First-principles data

* digold trioxide (No. 43), He_{i} center: r2SCAN meta-GGA net spin moment change of the simulation cell after inserting one helium atom 0.00 Bohr magnetons